Computed values

Compound & Space group & Case & Theory & Tensile surface stress averaged over directions [N/m] \\
\hline
LiN3 & C2/m & (31-1) surface, ending in N over LiN & r²SCAN & -0.1 \\